Fe2Li4O8Te (Pbam, no. 55) was studied in r2SCAN+U, where its net magnetic moment equals 0.00 μB/formula unit.
Within HSEsol, BiDyPd (F-43m, no. 216) (remark: not the ground state) is found to have a net magnetic moment of 4.99 μB/formula unit.
Within DFT (r2SCAN), C2FeMnO6 (P2/c, no. 13) is found to have a net magnetic moment of 0.00 μB/formula unit.
γ′-Fe3NPt was studied in DFT (PBEsol), where its net magnetic moment equals 7.87 μB/formula unit.
Within DFT (r2SCAN), Ag2Ba8Ga (Cm, no. 8) is found to have a net magnetic moment of 0.35 μB/formula unit.
AsBrSn (P2_1/m, no. 11) was studied in r2SCAN+rVV10, where its net magnetic moment equals 0.00 μB/formula unit.
Within DFT (r2SCAN), B4EuLaRu6 (Pmmm, no. 47) (remark: the magnetic order is undecided) is found to have a net magnetic moment of 5.4 μB/formula unit.
Ge2ScTh (Pmmn, no. 59) was studied in DFT (r2SCAN), where its net magnetic moment equals 0.00 μB/formula unit.